DFT results

[TM] Ca3SnSe4 (Cmmm): cell volume (16 atoms) = 420.4 Å³, volume per atom = 26.27 Å³
[optPBE-vdW] Cd2SiO4 (Pbam, #55): cell volume = 158.3 Å³, number of formula units Z = 2